| Formula | Space group | Theory | Remark | Result |
|---|---|---|---|---|
| La$_3$RuSn | No. 221 | HSE06 | - | unit cell volume (Z = 1) 160.0 Å³; volume per atom 32.00 Å³ |
| Ba$_5$Bi$_2$O$_2$ | No. 12 | r²SCAN+D3(BJ)-ATM | - | cell volume V 620.6 Å³; number of formula units Z 2; volume per atom 34.48 Å³ |
| ThPd6Sn | Fm-3m | r2SCAN | - | unit-cell volume 550.4 Å³; number of atoms in the cell 32 |
| YRh$_2$Sn | No. 139 | r2SCAN | - | unit cell volume (Z = 2) 144.0 Å³ |
| ordered ZnS$_{0.25}$Se$_{0.75}$ | No. 123 | SevenNet-l3i5 (machine-learned potential) | - | unit cell volume (8 atoms) 150.2 Å³ |
| TiCoRhAl | No. 216 | r2SCAN | - | unit cell volume 213.0 Å³; number of formula units Z 4; volume per atom 13.31 Å³ |
| TiMnPd$_6$Zn$_8$ | No. 139 | r2SCAN | doubtful | cell volume (Z = 2) 455.9 Å³ |
| Sr$_2$AgAu$_3$ | No. 8 | r2SCAN | - | cell volume (Z = 2) 297.8 Å³; volume per atom 24.82 Å³ |
| Fe5Pd2O12 | P-1 | r²SCAN+U | - | cell volume (19 atoms) 205.8 Å³ |
| Cs2Pb2O3 | I213 | r²SCAN+rVV10 | - | unit cell volume (28 atoms) 730.0 Å³ |
| FeB | P-6m2 | SCAN+rVV10 | - | unit cell volume 15.84 Å³; number of atoms in the cell 2; volume per atom 7.919 Å³ |
| cubic BaTiO$_3$ | No. 221 | PBE | - | volume of the unit cell 65.59 Å³; number of atoms in the cell 5; volume per atom 13.12 Å³ |
| Ge$_3$Sn | No. 115 | PBEsol | - | unit cell volume 102.7 Å³; number of formula units Z 1; volume per atom 25.66 Å³ |
| Sr$_4$Cu$_2$O$_7$ | No. 14 | r²SCAN+U | - | conventional cell volume 360.6 Å³; number of atoms in the cell 26 |
| V$_3$Al | No. 123 | PBEsol | - | unit cell volume (4 atoms) 54.10 Å³; volume per atom 13.52 Å³ |
| Ba$_2$SrMoO$_6$ | No. 14 | r²SCAN+U | - | conventional cell volume (Z = 2) 315.6 Å³ |
| Cu$_4$CrFeSn$_2$S$_8$ | No. 119 | MACE-MPA-0 (machine-learned potential) | - | unit cell volume 654.0 Å³; number of atoms in the cell 32; volume per atom 20.44 Å³ |
| tolovkite (IrSbS) | P213 | LAK | - | volume of the unit cell (12 atoms) 234.6 Å³; volume per atom 19.55 Å³ |
| CoBeB | No. 46 | r2SCAN | - | conventional cell volume 91.08 Å³; number of atoms in the cell 12 |
| Sn$_3$Ge$_2$S$_5$Se$_5$ | No. 8 | r²SCAN+D3(BJ) | - | volume of the conventional unit cell 700.8 Å³; number of formula units Z 2; volume per atom 23.36 Å³ |
| Hf$_2$ZrTiO$_8$ | No. 121 | MACE-MPA-0+D3(BJ) (machine-learned potential) | - | volume of the conventional unit cell 264.4 Å³; number of formula units Z 2 |
| Zr$_5$TaRu$_8$Ga$_2$ | No. 10 | r2SCAN | - | volume of the unit cell (16 atoms) 258.4 Å³ |
| Pt$_3$Ag | No. 65 | PBEsol | - | cell volume 122.1 Å³; number of formula units Z 2 |
| HoPt | Pnma | r2SCAN | - | unit cell volume 171.7 Å³; number of atoms in the cell 8 |